| Formula | Space group | Method | Result |
|---|---|---|---|
| orthorhombic La-Ag-Au-In compound La2AgAuIn4 | No. 38 | r²SCAN+rVV10+SOC | unit cell volume 390.1 Å³; number of atoms in the cell 16; volume per atom 24.38 Å³ |
| tetragonal Mg2NCl | No. 122 | HSE06 hybrid DFT | unit cell volume (16 atoms) 283.2 Å³ |
| Ba3MgTa2O9 | P-3m1 | r2SCAN meta-GGA | unit cell volume (15 atoms) 205.3 Å³; volume per atom 13.69 Å³ |
| rhombohedral Sc-Ni-Cu compound Sc2Ni3Cu3 | No. 155 | PET-OMat-S (machine-learned potential) | unit cell volume (hexagonal axes, Z = 3) 329.3 Å³ |
| rhombohedral ordered Si0.5Ge2.5N4 | No. 166 | SevenNet-l3i5 (machine-learned potential) | unit cell volume (hexagonal axes) 417.9 Å³; number of atoms in the cell 42; volume per atom 9.951 Å³ |
| cubic Eu12Zn6Ge (europium zinc germanide) | No. 204 | PBE+U | unit cell volume (38 atoms) 1268 Å³ |
| Pd8Cu2Ag | C2/m | r2SCAN meta-GGA | unit cell volume 320.1 Å³; number of atoms in the cell 22; volume per atom 14.55 Å³ |
| cubic Pd-Tl compound Pd7Tl | No. 225 | r2SCAN meta-GGA | unit cell volume (Z = 4) 502.6 Å³ |
| hexagonal Ti2VRuN4 (titanium vanadium ruthenium nitride) | No. 187 | MS-PBEl | unit cell volume (Z = 1) 76.25 Å³ |
| triclinic Li2PbOsCl8 (lithium lead osmium chloride) | No. 2 | r²SCAN+rVV10 | unit cell volume 286.6 Å³; number of atoms in the cell 12 |
| UAl4 | Imma | r2SCAN meta-GGA | unit cell volume 380.2 Å³; number of formula units Z 4 |
| orthorhombic In-Cu-Bi compound InCu2Bi | No. 59 | HSE06 hybrid DFT | unit cell volume 161.8 Å³; number of formula units Z 2; volume per atom 20.22 Å³ |
| 2H-CuAlO2 | No. 194 | r2SCAN meta-GGA | unit cell volume (8 atoms) 79.20 Å³ |
| PrCo4In8 | I4/mmm | GGA-PBE | unit cell volume (Z = 2) 501.0 Å³ |
| tetragonal RbMgAgTe2 (rubidium magnesium silver telluride) | No. 119 | PET-OMat-S (machine-learned potential) | unit cell volume (10 atoms) 330.2 Å³ |
| rhombohedral Ca4Se3 (calcium selenide) | No. 166 | rev-vdW-DF2 | unit cell volume (hexagonal axes, Z = 3) 598.3 Å³ |
| orthorhombic ZrCoGe (zirconium cobalt germanide) | No. 62 | r2SCAN meta-GGA | unit cell volume 187.3 Å³; number of atoms in the cell 12; volume per atom 15.61 Å³ |
| monoclinic Hf3PtSe8 (hafnium platinum selenide) | No. 12 | r²SCAN+D3(BJ) | unit cell volume (24 atoms) 588.4 Å³ |
| tetragonal CsRu2As2 (cesium ruthenium arsenide) | No. 139 | GGA-PBE | unit cell volume 248.1 Å³; number of formula units Z 2 |
| tetragonal Ta2Ti2GeSi | No. 99 | DFT-LDA | unit cell volume (6 atoms) 91.65 Å³; volume per atom 15.27 Å³ |
| orthorhombic Mg-Rh-Ir compound MgRh2Ir | No. 44 | r2SCAN meta-GGA | unit cell volume (Z = 2) 113.7 Å³; volume per atom 14.21 Å³ |
| cubic Y-Au-Mg compound Y2AuMg | No. 225 | GGA-PBEsol | unit cell volume (Z = 4) 381.5 Å³ |
| orthorhombic Mn-Co-Fe compound Mn2CoFe3 | No. 65 | GGA-PBEsol | unit cell volume (12 atoms) 120.5 Å³ |
| cubic RuRhGaGe (ruthenium rhodium gallium germanide) | No. 216 | OFR2 | unit cell volume 216.7 Å³; number of atoms in the cell 16 |
| tetragonal Rb2NbO3F | No. 107 | DFT-LDA | unit cell volume 219.2 Å³; number of atoms in the cell 14 |
| Zr4V5Mo3 | P-6m2 | GGA-PBEsol | unit cell volume 200.2 Å³; number of atoms in the cell 12; volume per atom 16.68 Å³ |
| cubic LuHgF3 (lutetium mercury fluoride) | No. 221 | HSE06 hybrid DFT | unit cell volume (Z = 1) 85.80 Å³ |
| orthorhombic Y-Cu-Al compound YCu2Al5 | No. 71 | r2SCAN meta-GGA | unit cell volume (Z = 2) 267.0 Å³ |
| Nb2Mo3Se10 | Cm | r²SCAN+D3(BJ) | unit cell volume 628.3 Å³; number of formula units Z 2; volume per atom 20.94 Å³ |
| Mn5Pt | Cmmm | PET-OMat-S (machine-learned potential) | unit cell volume 154.2 Å³; number of atoms in the cell 12 |
| Hf2TiTaN | P4/mmm | SevenNet-0 (machine-learned potential) | unit cell volume 86.45 Å³; number of formula units Z 1 |
| hexagonal Hf4N2AsTe | No. 187 | HSE06 hybrid DFT | unit cell volume (Z = 1) 128.3 Å³ |